Calculated properties

HSE06 + SOC gives electrons in Li7TaO6 in R3 a 900 K Seebeck coefficient when doped to 1e+18 carriers per cubic centimeter of -853 μV/K, a 900 K Seebeck coefficient when doped to 1e+19 carriers per cubic centimeter of -654 μV/K, a 900 K Seebeck coefficient when doped to 1e+20 carriers per cubic centimeter of -456 μV/K and a 900 K Seebeck coefficient when doped to 1e+21 carriers per cubic centimeter of -255 μV/K.

r²SCAN, harmonic gives Sc$_{8}$Ti$_{10}$N$_{21}$ in C2/m a lowest optical phonon frequency ω$_{opt}$(Γ) in r2SCAN (< 0 if imaginary) of 30 cm^-1, a highest Γ-point phonon frequency without LO-TO splitting (r2SCAN) of 711 cm^-1, a lowest phonon frequency at cell-doubling wave vectors from r2SCAN (negative values denote imaginary modes) of 29 cm^-1, a frequency of the leading phonon instability in r²SCAN (negative, 0 if no mode is unstable) of 0 cm^-1, an upper limit of the r2SCAN phonon spectrum of 726 cm^-1 and a first moment of the normalized r2SCAN phonon density of states of 393 cm^-1.

PBEsol gives Ca$_{2}$Pt$_{5}$AuAl$_{4}$ in Cmmm (uniaxial strain ε = +0.75% along [001]) a wavenumber of the lowest-lying optical phonon at the Brillouin zone centre (negative if imaginary) of 11.13 cm^-1.

r²SCAN+U gives Na$_{4}$PuMo$_{4}$O$_{16}$ in I4$_{1}$/a an unsigned quadrupole coupling constant (QCC) of Mo of 2.12 MHz and a highest zero-field quadrupole resonance frequency of the Mo nuclei of 0.562 MHz.